DFT (r2SCAN) run on rutile FeF2 (space group P42/mnm), start: r²SCAN finished: r²SCAN bandgap before the G₀W₀ correction = 1.27 eV
DFT (r2SCAN) run on LiNiO2 (space group P21/c), start: r²SCAN finished: r²SCAN bandgap before the G₀W₀ correction = 0.45 eV